{"compound": "TiTaO4(110) surface", "space_group": "I41md, no. 109", "system": "terminated by 2 O over TiTa", "method": "r²SCAN+U", "outward shift δz of outer O atoms with respect to mid-slab [Å]": 0.05}
{"compound": "YRhB4(100) surface", "space_group": "Pbam, no. 55", "system": "terminated by B over B and YRhB", "method": "r2SCAN", "outward shift δz of outer B atoms with respect to mid-slab [Å]": -0.31}